DFT results

Task: estimate the r²SCAN result for YbPd (space group Pm-3m).
Answer: unit cell volume (Z = 1) 41.64 Å³ and volume per atom 20.82 Å³

Task: estimate the PBEsol result for zinc blende SiC.
Answer: unit cell volume (Z = 4) 83.26 Å³

Task: estimate the SevenNet-l3i5 (machine-learned potential) result for CsKSeF$_{6}$ (space group P312).
Answer: unit cell volume (9 atoms) 207.5 Å³

Task: estimate the revPBE0 result for ordered Mg$_{0.5}$Hg$_{0.5}$O (space group R$\bar{3}$m).
Answer: unit cell volume (hexagonal axes, 12 atoms) 164.9 Å³

Q: What does r²SCAN give for Zr$_{4}$CuGe (space group P4/mcc)?
A: The unit cell volume is 236.2 Å³ and the number of atoms in the cell is 12.

Task: estimate the r²SCAN result for Mg$_{2}$Sc$_{2}$Te$_{5}$ (space group C2/m).
Answer: unit cell volume 2064 Å³ and number of formula units Z 8

Task: estimate the PET-OMAD-S (machine-learned potential) result for Cd$_{3}$HgZnSe$_{5}$ (space group Cc).
Answer: unit cell volume 1079 Å³ and number of formula units Z 4

Task: estimate the r²SCAN result for CsAu (space group P6$_{3}$/mmc).
Answer: unit cell volume (Z = 2) 239.5 Å³

Q: What does PBE give for LaIn2N3 (space group P-3m1)?
A: The unit cell volume (Z = 1) is 88.84 Å³.

Q: What does HISS give for SrSc$_{2}$HfO$_{6}$ (space group R3)?
A: The unit cell volume (hexagonal axes) is 383.1 Å³, the number of atoms in the cell is 30 and the volume per atom is 12.77 Å³.

Task: estimate the r2SCAN+D4 result for Ni2NbAl (space group Fm-3m).
Answer: unit cell volume (16 atoms) 209.0 Å³

Q: What does r²SCAN give for Ta$_{8}$Ru$_{3}$Zn (space group P4/mmm)?
A: The unit cell volume is 197.9 Å³ and the number of formula units Z is 1.

Task: estimate the PET-OMat-S (machine-learned potential) result for Pd$_{5}$Au (space group P4/mmm).
Answer: unit cell volume 94.45 Å³ and number of formula units Z 1

Task: estimate the r²SCAN result for LiCr$_{2}$AlSi$_{2}$ (space group P4mm).
Answer: unit cell volume 89.52 Å³, number of formula units Z 1 and volume per atom 14.92 Å³

Task: estimate the r2SCAN+rVV10 result for Fr$_{2}$AgAsI$_{6}$ (space group Fm$\bar{3}$m).
Answer: unit cell volume (Z = 4) 1591 Å³ and volume per atom 39.77 Å³

Q: What does rMS-RPBEl give for NbAl$_{2}$Mn$_{3}$ (space group P4/mmm) (remark: doubtful)?
A: The unit cell volume (Z = 1) is 83.18 Å³.

Q: What does PBEsol give for Be$_{2}$Ge (space group Fm$\bar{3}$m)?
A: The unit cell volume is 151.6 Å³, the number of atoms in the cell is 12 and the volume per atom is 12.63 Å³.

Task: estimate the r²SCAN result for Ba$_{2}$NiAlN$_{3}$ (space group Pca2$_{1}$).
Answer: unit cell volume (Z = 4) 498.7 Å³ and volume per atom 17.81 Å³

Task: estimate the LDA result for V$_{7}$Cr (space group I4/mmm).
Answer: unit cell volume (Z = 2) 197.1 Å³

Task: estimate the PBEsol+D3(BJ) result for CsRb2P (space group Fm-3m).
Answer: unit cell volume (16 atoms) 528.9 Å³

Task: estimate the PET-OMat-S (machine-learned potential) result for beta-tin Si.
Answer: unit cell volume (4 atoms) 61.23 Å³

Q: What does SevenNet-l3i5 (machine-learned potential) give for Ba3SrSn2O8 (space group Cm)?
A: The unit cell volume is 468.4 Å³ and the number of atoms in the cell is 28.

Q: What does MACE-MPA-0 (machine-learned potential) give for LuScAl2O6 (space group Fm-3m)?
A: The unit cell volume (40 atoms) is 387.8 Å³.

Task: estimate the PBE result for ZrPbSi$_{2}$Ge$_{4}$ (space group Pm).
Answer: unit cell volume (16 atoms) 366.8 Å³ and volume per atom 22.92 Å³